Compound  Symmetry  Case  Method  Lattice strain Δd/d0 of the (001) planes [%]
K3InBr4  I4/mmm  +2.4% biaxial strain in the (001) plane  r2SCAN  -0.661
tetragonal zircon BiO₄V  -  (001) plane strained biaxially by -1.6%  r2SCAN  1.086
N₂OZr₂  No. 139  (001) plane strained biaxially by -0.8%  r2SCAN  0.724
LaAu₂Li₂ intermetallic  No. 139  (001) plane strained biaxially by +0.8%  r2SCAN  -0.770
Sc₄Pt₃Zn intermetallic  No. 123  (001) plane strained biaxially by +0.8%  r2SCAN  -0.781
ordered Sn₀.₆₂₅Ge₀.₃₇₅O  No. 99  (001) plane strained biaxially by -2.4%  rev-vdW-DF2  1.776
BaGaAlSe4  P4/nbm  -0.75% biaxial strain in the (001) plane  HSE06  0.271
gallium aluminum arsenide Ga₂AlAs₃  No. 119  (001) plane strained biaxially by +1.2%  r2SCAN  -1.089
potassium copper oxide KCuO  No. 139  (001) plane strained biaxially by +1.5%  HSE06  -0.920
PdNiSn₂ intermetallic  No. 99  (001) plane strained biaxially by +3%  r2SCAN  -1.494